Simulation summary

With r2SCAN, we obtain for Y3Mg3PtGe2 [#189] a formation energy of -0.92 eV/atom.
With PBEsol, we obtain for Mn6BSi2 [#189] (ferromagnetic) a refractive index at 589 nm of 2.941, a refractive index at 193 nm of 2.110 and an extinction coefficient at 193 nm of 2.058.